Calculated properties

| crystal | space group | method | remark | result |
|---|---|---|---|---|
| CaScPt2Al | I-4m2 | r2SCAN+SOC | - | cell volume (Z = 2) 203.2 Å³ |
| Cu4Ag3In3Sn2 | R3m | PBEsol | - | conventional cell volume (hexagonal axes) 695.7 Å³; number of formula units Z 3 |
| NbRuP | Pnma | r2SCAN | - | conventional cell volume (12 atoms) 169.1 Å³ |
| IrIn2 | Fm-3m | PET-OMAD-S (machine-learned potential) | - | conventional cell volume (12 atoms) 254.3 Å³; volume per atom 21.19 Å³ |
| MgZnF4 | Cmmm | SevenNet-0 (machine-learned potential) | - | cell volume (12 atoms) 141.3 Å³; volume per atom 11.78 Å³ |
| antifluorite diiridium phosphide | - | PBEsol | - | conventional cell volume 170.1 Å³; number of atoms in the cell 12 |
| La2ZrS5 | Pnma | revTPSS | - | volume of the conventional unit cell 697.0 Å³; number of atoms in the cell 32; volume per atom 21.78 Å³ |
| sodium tetrafluoroborate | C222_1 | PBE | - | cell volume V 521.8 Å³; number of formula units Z 4 |
| Cs2MgTe2 | P-4m2 | r2SCAN+rVV10 | - | cell volume V 203.6 Å³; number of atoms in the cell 5 |
| alpha-Zr | P63/mmc | PET-OMat-S (machine-learned potential) | - | unit cell volume (2 atoms) 46.80 Å³ |
| LaYGaGe | Amm2 | LDA | - | conventional cell volume (Z = 2) 191.0 Å³; volume per atom 23.87 Å³ |
| PbSn2Se2Te | P3m1 | PET-OMat-S (machine-learned potential) | - | cell volume 182.0 Å³; number of formula units Z 1 |
| Rb2SnBr2F4 | I4/mmm | r2SCAN+rVV10 | - | conventional cell volume (18 atoms) 407.2 Å³ |
| Li3Sr3W2N7 | R-3m | r2SCAN | - | conventional cell volume (hexagonal axes, Z = 3) 788.0 Å³ |
| Ba8Pb2AsP | Amm2 | PBE | - | volume of the unit cell 1024 Å³; number of atoms in the cell 24 |
| CaPbZr2O6 | P4/mmm | PBEsol | - | unit cell volume (10 atoms) 140.0 Å³ |
| Zr2MnIr2RhAl2 | P-4m2 | MACE-MPA-0 (machine-learned potential) | - | cell volume (8 atoms) 126.4 Å³ |
| SrAg3O4 | Pm-3n | r2SCAN | - | volume of the conventional unit cell (Z = 2) 222.4 Å³ |
| Pr3Pt4 | R-3 | r2SCAN | - | unit cell volume (hexagonal axes, 42 atoms) 958.4 Å³ |
| Na2Ga2SiP4 | P-42_1m | r2SCAN | - | volume of the unit cell 356.0 Å³; number of formula units Z 2 |
| n = 3 Ruddlesden-Popper Ba4Pb3O10 | - | r2SCAN | - | cell volume V (Z = 2) 563.9 Å³ |
| pentatitanium trisilicide | I4/mcm | PBE | - | cell volume V (32 atoms) 494.6 Å³ |
| chalcopyrite CuInSe2 | I-42d | AM05 | - | unit cell volume 399.3 Å³; number of formula units Z 4 |
| Ba2CdF6 | Immm | r2SCAN | - | unit-cell volume 312.1 Å³; number of formula units Z 2 |
| BiTe5 | Cmcm | rev-vdW-DF2 | - | volume of the conventional unit cell 793.7 Å³; number of atoms in the cell 24 |
| TiNi12Ga3 | P4/mmm | r2SCAN | - | cell volume V (16 atoms) 178.2 Å³ |
| Au6AlSi | P2_1 | r2SCAN | - | conventional cell volume (16 atoms) 287.7 Å³ |
| barium stannate | Imma | PET-MAD-S 1.6+D3(BJ) (machine-learned potential) | doubtful | unit cell volume (20 atoms) 279.4 Å³; volume per atom 13.97 Å³ |
| BiSbSTe2 | R3m | PBEsol+D3(BJ) | - | volume of the unit cell (hexagonal axes) 418.2 Å³; number of formula units Z 3 |
| Mg3PCl3 | Pm | r2SCAN | - | unit-cell volume 191.2 Å³; number of atoms in the cell 7 |
| tungstenite (tungsten disulfide) | P6_3/mmc | LDA | - | cell volume (Z = 2) 102.5 Å³ |
| rock salt lead sulfide | - | PBE | - | cell volume V (8 atoms) 216.5 Å³; volume per atom 27.07 Å³ |